Simulation summary

At the PET-OMAD, by thermodynamic integration level, hexagonal Zr5BeSn3 [P63/mcm] shows a melting temperature from a universal interatomic potential of 2142 K, a heat of fusion by a universal potential of 352.8 kJ/mol and a solid-to-liquid volume change predicted by a foundation-model potential of 6.7 %.